HSE06 predicts that trigonal BaSiTeO6 (space group P312) has a least vertical distance from the electrons' band to the next, near its edge, in HSE06, up to 5 eV of 2.51 eV.